At the r2SCAN+D3 level, EuIr2Si2 in I4/mmm shows a unit cell volume of 168.1 Å³, a number of formula units Z of 2 and a volume per atom of 16.81 Å³.

According to MACE-MPA-0 (machine-learned potential), Hf5NbN6 in P-3m1 has a unit cell volume of 138.7 Å³ and a number of atoms in the cell of 12.

At the PET-OMat-S (machine-learned potential) level, TbNi4Si in Cmmm shows a unit cell volume (Z = 2) of 163.0 Å³.

According to r²SCAN, LaRhPtSi in Cmcm has a unit cell volume (Z = 4) of 310.4 Å³.

According to r²SCAN, RhPdZnIn in F-43m has a unit cell volume (16 atoms) of 244.8 Å³.

According to revTPSS, Fe2KSe2 in I4/mmm has a unit cell volume of 202.9 Å³, a number of formula units Z of 2 and a volume per atom of 20.29 Å³.

According to SOGGA11, Ba2SrRuO6 in I4/m (remark: not the ground state) has a unit cell volume (Z = 2) of 324.2 Å³.

At the r2SCAN+D3(BJ) level, 3C-silicon carbide shows a unit cell volume (8 atoms) of 82.41 Å³.

At the r2SCAN+rVV10 level, KBaAs in F-43m shows a unit cell volume (Z = 4) of 466.8 Å³.

At the r2SCAN+rVV10 level, CuAu-ordered Ga2SbAs in P-4m2 shows a unit cell volume of 101.6 Å³, a number of formula units Z of 1 and a volume per atom of 25.40 Å³.

At the PBE level, Pt2Si3 in P6_3/mmc shows a unit cell volume (10 atoms) of 162.6 Å³.

According to rev-vdW-DF2, LiZr3Te6 in P-31m has a unit cell volume of 281.1 Å³ and a number of formula units Z of 1.

At the PET-OMAD-S (machine-learned potential) level, Zr2TaSi2 in P4/mbm shows a unit cell volume (10 atoms) of 172.2 Å³ and a volume per atom of 17.22 Å³.

At the LDA level, Cd3Zn3S4Se2 in P3m1 shows a unit cell volume of 267.9 Å³ and a number of atoms in the cell of 12.

According to r²SCAN, BaRu2GeAs in I4mm has a unit cell volume (10 atoms) of 211.9 Å³.

According to r2SCAN+D4, skippenite (Bi2TeSe2) has a unit cell volume (hexagonal axes, 15 atoms) of 468.6 Å³.

According to MACE-MPA-0 (machine-learned potential), Al7Sb in P-6m2 has a unit cell volume (8 atoms) of 145.8 Å³.

At the r²SCAN level, Ni3GeSi2 in P21/m shows a unit cell volume (Z = 2) of 142.9 Å³.

According to r²SCAN, RbUO3Cl in P21/m has a unit cell volume (12 atoms) of 254.9 Å³.

According to r2SCAN+U, Na4Mn3O8 in F222 has a unit cell volume of 619.2 Å³ and a number of atoms in the cell of 60.

According to r²SCAN, CaFe4Sn6 in I-42m has a unit cell volume of 449.7 Å³ and a number of formula units Z of 2.

According to MACE-MPA-0 (machine-learned potential), LaAu2AgZn2 in P-3m1 has a unit cell volume of 124.4 Å³ and a number of atoms in the cell of 6.

At the rev-vdW-DF2 level, InGa7Te3Se5 in P3m1 shows a unit cell volume (16 atoms) of 442.3 Å³.

At the r2SCAN+U level, KNi2O4 in P21/m shows a unit cell volume (14 atoms) of 174.6 Å³.